In2GaP3 (I-4m2) by DFT-r2SCAN → unit cell volume (Z = 2) 285.7 Å³
Li2CdTiTe4 (I-42m, no. 121) by r2SCAN+rVV10 → cell volume (16 atoms) 503.0 Å³
BaFe8In4V2O24 (P-3m1) by r2SCAN+U → unit cell volume 485.9 Å³, number of atoms in the cell 39
KTl (P6_3/mmc, no. 194) by DFT-r2SCAN → unit cell volume 313.0 Å³, number of atoms in the cell 8, volume per atom 39.13 Å³
ordered CsSnCl1.5Br1.5 (P-4m2, no. 115) by MACE-MPA-0+D3(BJ) (machine-learned potential) → unit-cell volume (10 atoms) 366.2 Å³
RbMg2Hg2As3 (Pmmm, no. 47) by DFT-r2SCAN → unit cell volume 211.8 Å³, number of atoms in the cell 8, volume per atom 26.47 Å³
Hf2Au (I4/mmm, no. 139) by revPBE → unit cell volume (6 atoms) 124.6 Å³
ordered Mg0.5Zn0.5O (R3m, no. 160) by MACE-MPA-0 (machine-learned potential) → cell volume V (hexagonal axes, 12 atoms) 147.6 Å³
MgCdSeTe (Cc) by DFT-PBEsol → cell volume 483.8 Å³, number of atoms in the cell 16, volume per atom 30.24 Å³
TiOsFeAl (F-43m, no. 216) by WC → volume of the conventional unit cell 210.9 Å³, number of formula units Z 4
rock-salt SrTe by DFT-r2SCAN → cell volume V (Z = 4) 301.7 Å³
MoRu3 (Pmm2, no. 25) by DFT-r2SCAN → unit cell volume 55.96 Å³, number of atoms in the cell 4